Calculated properties

| formula | space group | functional | result |
|---|---|---|---|
| AlBNAs | R3m | PBEsol | minimum optical phonon frequency ω_min at the Γ point (imaginary modes negative) 151.5 cm^-1; directionally averaged lattice thermal conductivity κ_L at room temperature 131.8 W/m-K; in-plane (⊥ c) lattice thermal conductivity at room temperature 154.4 W/m-K; lattice contribution to the c-axis thermal conductivity at room temperature 86.71 W/m-K; isotropic average of the lattice thermal conductivity tensor at room temperature in the absence of isotopic disorder 133.1 W/m-K |
| RbSbF6 | R-3 | r²SCAN+rVV10 | calculated bandgap 6.25 eV |